Simulation summary

Crystal	Symmetry	Case	Functional	Surface formation energy [J/m^2]
VMoRu	P4/nmm	(100) surface, 4.5 Å film	PET-OMat-S (machine-learned potential)	2.9